Simulation summary

formula  symmetry  theory  result
YBiOS2  P4/nmm  r2SCAN+rVV10  electrons per atom (filled shells, Y 4d) 1.2; band centre from the valence band top (filled shells, Y 4d) -3.15 eV; electrons per atom (filled shells, Bi 6s) 1.9; band centre from the valence band top (filled shells, Bi 6s) -10.36 eV; electrons per atom (filled shells, Bi 6p) 1.9; band centre from the valence band top (filled shells, Bi 6p) -3.67 eV
Ga4TiO8  C2/m  r2SCAN  electrons per atom (filled shells, Ga 4s) 0.5; band centre from the valence band top (filled shells, Ga 4s) -5.71 eV; electrons per atom (filled shells, Ga 4p) 0.7; band centre from the valence band top (filled shells, Ga 4p) -3.51 eV; electrons per atom (filled shells, Ti 3d) 1.9; band centre from the valence band top (filled shells, Ti 3d) -3.06 eV